{"formula": "Zn9AuPd2", "sg": "P4/mmm", "xc": "DFT-r2SCAN", "real part of the dielectric function at 633 nm": -14, "absorptive part ε2 of the complex permittivity for 633 nm light": 14}